First-principles data

r²SCAN+D3(BJ)+SOC predicts that montroydite (HgO) (Pnma) has a conventional cell volume (Z = 4) of 130.7 Å³.
PBEsol gives ordered ZnSe₀.₂₅Te₀.₇₅ (Cm) a conventional cell volume (16 atoms) of 424.6 Å³.